Simulation summary

* CdAlSbTe (R3m): r2SCAN density 5.042 g/cm³, mean distance to the nearest neighbour 2.701 Å, lattice constant a 4.463 Å, lattice constant c 22.27 Å, mean distance from the Te site to its first shell of neighbours 2.659 Å
* Al₂GeSe (Pna2₁): r2SCAN density 3.60 g/cm³, energy above competing phases 20 meV/atom, cohesive energy 3.83 eV/atom